First-principles data

Sr2OCN2 (space group R-3m) by r2SCAN -> phonon contribution to the Helmholtz free energy (T = 50 K) 78 meV/atom, phonon contribution to the Helmholtz free energy (T = 100 K) 75 meV/atom, phonon contribution to the Helmholtz free energy (T = 200 K) 63 meV/atom, phonon contribution to the Helmholtz free energy (T = 298 K) 43 meV/atom, phonon contribution to the Helmholtz free energy (T = 600 K) -56 meV/atom, phonon contribution to the Helmholtz free energy (T = 1000 K) -240 meV/atom